First-principles data

1. Ba2H3Br in P-3m1: r2SCAN+D4 unit-cell volume (Z = 1) 129.4 Å³
2. zinc-blende SiGe: GFN1-xTB (tight binding) unit-cell volume 185.1 Å³, number of formula units Z 4, volume per atom 23.14 Å³
3. MgCd2Zn2Te5 in R3m: GGA-PBEsol unit-cell volume (hexagonal axes) 943.6 Å³, number of formula units Z 3
4. TiFeMo in Imma: GGA-PBEsol unit-cell volume 169.3 Å³, number of formula units Z 4
5. RaMn2As2 in I4/mmm: r²SCAN unit-cell volume (Z = 2) 243.6 Å³
6. Th2COTe in I-4m2: r2SCAN+rVV10 unit-cell volume 221.2 Å³, number of formula units Z 2
7. Sr3(SeO3)2Cl2 in C2: r²SCAN unit-cell volume 488.0 Å³, number of atoms in the cell 26
8. Al2GaP3 in Cm: GGA-PBEsol unit-cell volume (Z = 4) 488.5 Å³